DFT results

Calculations on sodium iridate (No. 71) with DFT-r2SCAN yield a ρ of 6.44 g/cm3, a crystal binding energy relative to isolated atoms of 4.23 eV atom⁻¹ and a N(EF) of 0.164 per eV per atom.

Calculations on Cr₅NaSe₈ (No. 12) with DFT-r2SCAN yield a ρ of 5.05 g/cm3, a ΔE vs. competing phases of 15 meV/atom and a crystal binding energy relative to isolated atoms of 3.66 eV atom⁻¹.

Calculations on Ni2HfO4 (Fd-3m) with r²SCAN+U yield a ρ of 7.59 g/cm3 and a ΔE vs. competing phases of 130 meV/atom.

In the lab, PuB2 (P6/mmm) shows a density of 12.67 g/cm³ (hexagonal, theoretical density). With DFT-PBE, we obtain for AlB2-type plutonium diboride (No. 191) a ρ of 12.94 g/cm3, a ΔE vs. competing phases of 3 meV/atom, a crystal binding energy relative to isolated atoms of 5.72 eV atom⁻¹ and a N(EF) of 1.61 per eV per atom.

With DFT-r2SCAN, we obtain for HfNiAs (Pnma) a ρ of 11.57 g/cm3, a ΔE vs. competing phases of -7 meV/atom, a crystal binding energy relative to isolated atoms of 5.47 eV atom⁻¹ and a N(EF) of 0.44 per eV per atom.

Calculations on CsZr4N5 (R-3m) with r²SCAN+rVV10 yield a ρ of 6.71 g/cm3, a ΔE vs. competing phases of 15 meV/atom, a crystal binding energy relative to isolated atoms of 6.57 eV atom⁻¹ and a N(EF) of 0.20 per eV per atom.

With r²SCAN+U, we obtain for AsFeNiO₅ (No. 2) a ρ of 5.12 g/cm3 and a ΔE vs. competing phases of -12 meV/atom.

With DFT-r2SCAN, we obtain for CoNi₄Zr (No. 216) a ρ of 8.61 g/cm3, a ΔE vs. competing phases of 28 meV/atom, a crystal binding energy relative to isolated atoms of 5.12 eV atom⁻¹ and a N(EF) of 0.62 per eV per atom.

With DFT-r2SCAN, we obtain for rock-salt ytterbium monoxide a ρ of 11.56 g/cm3, a crystal binding energy relative to isolated atoms of 5.61 eV atom⁻¹ and a N(EF) of 0.509 per eV per atom.

Calculations on CoMn₂O₄Rb (No. 82) with DFT-r2SCAN yield a ρ of 4.87 g/cm3, a ΔE vs. competing phases of 245 meV/atom and a crystal binding energy relative to isolated atoms of 4.47 eV atom⁻¹.

Calculations on Cu₃NaO₄ (No. 223) with DFT-r2SCAN yield a ρ of 5.84 g/cm3, a crystal binding energy relative to isolated atoms of 3.94 eV atom⁻¹ and a N(EF) of 0.29 per eV per atom.

With r²SCAN+rVV10, we obtain for Cl₆CsKSr₂ (No. 26) a ρ of 2.84 g/cm3, a ΔE vs. competing phases of 39 meV/atom and a crystal binding energy relative to isolated atoms of 4.01 eV atom⁻¹.

Calculations on RbBaHfTaO6 (P4/nmm) with DFT-r2SCAN yield a ρ of 8.11 g/cm3 and a crystal binding energy relative to isolated atoms of 6.69 eV atom⁻¹.

With r²SCAN+rVV10, we obtain for Cl₃RbSr (No. 148) a ρ of 2.63 g/cm3, a ΔE vs. competing phases of 61 meV/atom and a crystal binding energy relative to isolated atoms of 3.97 eV atom⁻¹.

With DFT-r2SCAN, we obtain for CoFe₄Mn₃ (No. 166) a ρ of 7.18 g/cm3, a crystal binding energy relative to isolated atoms of 3.99 eV atom⁻¹ and a N(EF) of 0.75 per eV per atom.

With r²SCAN+rVV10, we obtain for BaInTe₃Tl₃ (No. 42) a ρ of 7.52 g/cm3 and a crystal binding energy relative to isolated atoms of 3.17 eV atom⁻¹.